Compound & Symmetry & Functional & Real part of the dielectric function at 633 nm & Imaginary part of the dielectric function at 633 nm \\
\hline
Ba2Cu15Zn2 & R-3m, no. 166 & r2SCAN meta-GGA & -13 & 11 \\
HfNiGa & P-62c, no. 190 & r2SCAN meta-GGA & 12 & 26 \\
Zr2Tc & Cmcm, no. 63 & r2SCAN meta-GGA & 6.3 & 23 \\
Ra2Yb(BO3)2 & C2/m, no. 12 & r2SCAN meta-GGA & 3.4 & 1.3 \\